formula	space group	functional	interlayer spacing in the crystal [Å]	shortest interatomic distance between layers [Å]
monoclinic NbCoTe2	#14	r²SCAN+rVV10	7.35	3.86
monoclinic Nb2TaTe6	#8	r²SCAN+rVV10	6.72	3.61